{"compound": "Pb2ZnO2Cl2", "space_group": "C2/m", "method": "rVV10", "unit cell volume (14 atoms) [Å³]": 288.2}
{"compound": "Li2Cu2IrO6", "space_group": "C2/m", "method": "r2SCAN meta-GGA", "unit cell volume [Å³]": 225.9, "number of atoms in the cell": 22}
{"compound": "CsGeI2Br", "space_group": "Pmmm", "method": "PET-MAD-S 1.6 (machine-learned potential)", "unit cell volume [Å³]": 196.4, "number of atoms in the cell": 5}
{"compound": "HfTi2Bi", "space_group": "P4/mmm", "method": "r2SCAN meta-GGA", "unit cell volume (Z = 1) [Å³]": 80.96}
{"compound": "rock-salt HfC", "space_group": "Fm-3m", "method": "SCAN", "unit cell volume [Å³]": 98.24, "number of formula units Z": 4}
{"compound": "CuMnO3", "space_group": "Im-3", "method": "r2SCAN meta-GGA", "unit cell volume [Å³]": 363.2, "number of atoms in the cell": 40, "volume per atom [Å³]": 9.080}
{"compound": "Mn6RhPt", "space_group": "P4/mmm", "method": "r2SCAN meta-GGA", "unit cell volume [Å³]": 113.5, "number of formula units Z": 1}
{"compound": "MgSnO2", "space_group": "P2_1/m", "method": "DFT (PBEsol)", "unit cell volume (Z = 2) [Å³]": 127.0}